Simulation summary

crystal  lab value  method  cohesive energy per atom [eV atom⁻¹]
CdCl2-type nickel chloride  cohesive energy = 3.33 eV per atom  r2SCAN+rVV10  3.64